First-principles data

We ran r2SCAN on LiYCu2P2 in P-3m1 and found that its transition temperature Tc calculated with μ* set to 0.10 is 0.00 K and its transition temperature Tc calculated with μ* set to 0.16 is 0.00 K.
When SrZr4Se8 in R-3m is calculated with r2SCAN, the transition temperature Tc calculated with μ* set to 0.10 is 1.2 K and the transition temperature Tc calculated with μ* set to 0.16 is 0.32 K.
We ran r2SCAN on NiPdSi in P-62m and found that its transition temperature Tc calculated with μ* set to 0.10 is 0.00 K and its transition temperature Tc calculated with μ* set to 0.16 is 0.00 K.
When hexagonal NiSb is calculated with r2SCAN, the transition temperature Tc calculated with μ* set to 0.10 is 0.00 K and the transition temperature Tc calculated with μ* set to 0.16 is 0.00 K.